DFT results

- largely disordered Pb3Cd gate on amorphous Al2O3, with 2 O/nm² at the interface: r2SCAN with HSE06 band edges (remark: a learned potential made the glass; doubtful) p-SBH 3.466 eV
- crystalline TcW gate on amorphous HfSiO4, with 4.5 O/nm² at the interface: r2SCAN with HSE06 band edges (remark: a learned potential made the glass; doubtful) p-SBH 3.965 eV
- body-centered cubic Nb(110)/B2 TlCl(110) contact: r2SCAN+rVV10 with HSE06 band edges (remark: this method failed a lab check: a barrier's change between two metals on one substrate) p-SBH 1.89 eV
- amorphous Sc2Zr2O7 on 4H-SiC: r2SCAN with hybrid band edges (remark: a learned potential made the glass) hole injection barrier 2.08 eV
- film of amorphous Ti0.7Al0.3O1.85 on 4H-SiC: r2SCAN with hybrid band edges (remark: a learned potential made the glass) hole injection barrier 2.36 eV
- LuB2–AlGaN2(000-1) interface: r2SCAN with HSE06 band edges (remark: this method failed its lab check) p-SBH 4.32 eV
- crystalline MoNbC2 gate on amorphous ZrO2, with 4.5 O/nm² at the interface: r2SCAN with HSE06 band edges (remark: a learned potential made the glass; doubtful) p-SBH 3.96 eV
- Al3Cd gate on amorphous Al2O3: r2SCAN with HSE06 band edges (remark: a learned potential made the glass; doubtful) p-SBH 4.76 eV
- crystalline Re gate on amorphous HfSiO4, with 2 O/nm² at the interface: r2SCAN with HSE06 band edges (remark: a learned potential made the glass; doubtful) p-SBH 4.136 eV
- amorphous Al0.5Y0.5O1.09N0.27 on 4H-SiC: r2SCAN with hybrid band edges (remark: a learned potential made the glass) hole injection barrier 1.253 eV
- β-Ta2N(11-2-1)/rhombohedral Bi2Se3(0001) contact: r2SCAN+rVV10 with HSE06 band edges (remark: this method failed a lab check: a barrier's change between two metals on one substrate) p-SBH 0.63 eV
- Ta3W gate on amorphous HfO2: r2SCAN with HSE06 band edges (remark: a learned potential made the glass; doubtful) p-SBH 4.14 eV
- crystalline ScY gate on amorphous Al2O3: r2SCAN with HSE06 band edges (remark: a learned potential made the glass; doubtful) p-SBH 4.965 eV
- crystalline MoNbN2 on amorphous Al2O3 with 2 O/nm² between them: r2SCAN with HSE06 band edges (remark: a learned potential made the glass; doubtful) p-SBH 3.812 eV
- AuSi3 gate on amorphous ZrO2: r2SCAN with HSE06 band edges (remark: a learned potential made the glass; doubtful) p-SBH 4.02 eV
- largely disordered Zr3Au gate on amorphous ZrO2, with 4.5 O/nm² at the interface: r2SCAN with HSE06 band edges (remark: a learned potential made the glass; doubtful) p-SBH 4.311 eV
- Sr gate on amorphous SiO2: r2SCAN with HSE06 band edges (remark: a learned potential made the glass; doubtful) p-SBH 6.449 eV
- largely disordered CaCr gate on amorphous Al2O3: r2SCAN with HSE06 band edges (remark: a learned potential made the glass; doubtful) p-SBH 5.232 eV
- largely disordered AgAl gate on amorphous Al2O3, with 7 O/nm² at the interface: r2SCAN with HSE06 band edges (remark: a learned potential made the glass; doubtful) p-SBH 4.396 eV
- crystalline Rh3Ru on amorphous ZrO2 with 4.5 O/nm² between them: r2SCAN with HSE06 band edges (remark: a learned potential made the glass; doubtful) p-SBH 2.729 eV
- film of amorphous Al2Sn2O7 on GaN: r2SCAN with hybrid band edges (remark: a learned potential made the glass) hole injection barrier 1.28 eV
- film of amorphous Mg0.7B0.3O0.99N0.11 on GaN: r2SCAN with hybrid band edges (remark: a learned potential made the glass) hole injection barrier 1.508 eV
- HfV on amorphous Al2O3: r2SCAN with HSE06 band edges (remark: a learned potential made the glass; doubtful) p-SBH 4.75 eV
- crystalline NbTi gate on amorphous HfO2, with 7 O/nm² at the interface: r2SCAN with HSE06 band edges (remark: a learned potential made the glass; doubtful) p-SBH 4.239 eV
- amorphous P0.7Si0.3O2.35 on 4H-SiC: r2SCAN with hybrid band edges (remark: a learned potential made the glass) hole injection barrier 1.808 eV